Calculated properties

Within HSE06, as a correction to r²SCAN+rVV10, the (100) surface of Ag2HgSnTe2Se2 (space group C2) is found to have a surface ionisation potential at the HSE06 level of 5.19 eV and a depth of the HSE06 conduction band edge below the vacuum level at the most stable surface of 4.69 eV.

Sb vacancy in zinc-blende GaSb (space group F-43m) was studied in HSE06 (remark: v_Sb(-1) can rearrange into a lower defect; v_Sb can rearrange into a lower defect), where its metastable acceptor ionization energy (-1/0) equals 0.29 eV and its metastable transition level ε(-1/0) measured down from the CBM equals 0.46 eV.